First-principles data

When Sr4IrGe (space group C2/c, monoclinic) is calculated with r²SCAN, the computed fundamental gap including spin–orbit effects is 0.00 eV.
When N on O's site in Bi3ScO6 (space group R-3) (site 18f at 0.02 0.17 0.88) is calculated with r2SCAN with HSE06 band edges (remark: further charges may be stable), the transition level ε(1+/1−) measured from the VBM is 1.01 eV and the transition level ε(1+/1−) measured down from the CBM is 2.45 eV.
When V5WCr4 (space group P4/mmm, tetragonal) is calculated with r²SCAN (remark: metallic, and in good metals electrons carry most of the heat), the Pugh's ratio B/G is 2.29, the longitudinal sound velocity vL is 5.36 km/s, the sound velocity vT (shear mode) is 2.82 km/s, the vm is 3.15 km/s, the Debye temperature θD is 398 K and the κph,min is 1.1 W/(m K).
When CeNi2Si2 (space group I4/mmm, tetragonal) is calculated with r²SCAN, the density is 6.78 g/cm3, the energy relative to the most stable decomposition products is 15 meV atom⁻¹, the crystal binding energy relative to isolated atoms is 5.33 eV/atom and the electronic DOS g(EF) is 0.74 per eV per atom.